r²SCAN predicts that orthorhombic Y<sub>2</sub>Ga<sub>3</sub>Ge (space group Pmm2) has a volume-normalised absorption cross-section of a small spherical particle in water over 400–700 nm of 14 μm²/μm³ and a volume-normalised absorption cross-section of a small spherical particle in water over 700–1350 nm of 3.4 μm²/μm³. r²SCAN gives tetragonal Cu<sub>6</sub>GeSi (space group P4/mmm) a volume-normalised absorption cross-section of a small spherical particle in water over 400–700 nm of 27 μm²/μm³ and a volume-normalised absorption cross-section of a small spherical particle in water over 700–1350 nm of 2.1 μm²/μm³. r²SCAN predicts that Ti5Ir6In (space group Cmmm) has a volume-normalised absorption cross-section of a small spherical particle in water over 400–700 nm of 8.0 μm²/μm³ and a volume-normalised absorption cross-section of a small spherical particle in water over 700–1350 nm of 3.8 μm²/μm³. r²SCAN predicts that monoclinic Sc<sub>5</sub>TiAs<sub>6</sub> (space group C2/m) has a volume-normalised absorption cross-section of a small spherical particle in water over 400–700 nm of 13 μm²/μm³ and a volume-normalised absorption cross-section of a small spherical particle in water over 700–1350 nm of 5.8 μm²/μm³. r²SCAN predicts that Sr2Pd5Zn4 (space group Fmmm) has a volume-normalised absorption cross-section of a small spherical particle in water over 400–700 nm of 23 μm²/μm³ and a volume-normalised absorption cross-section of a small spherical particle in water over 700–1350 nm of 5.2 μm²/μm³. r²SCAN gives cubic Pt<sub>4</sub>AgBi (space group F-43m) a volume-normalised absorption cross-section of a small spherical particle in water over 400–700 nm of 13 μm²/μm³ and a volume-normalised absorption cross-section of a small spherical particle in water over 700–1350 nm of 3.8 μm²/μm³. r²SCAN gives La2MgNi4Sn3 (space group P-4m2) a volume-normalised absorption cross-section of a small spherical particle in water over 400–700 nm of 22 μm²/μm³ and a volume-normalised absorption cross-section of a small spherical particle in water over 700–1350 nm of 7.3 μm²/μm³. r²SCAN predicts that SrCaSn2 (space group Pmc21) has a volume-normalised absorption cross-section of a small spherical particle in water over 400–700 nm of 12 μm²/μm³ and a volume-normalised absorption cross-section of a small spherical particle in water over 700–1350 nm of 3.9 μm²/μm³.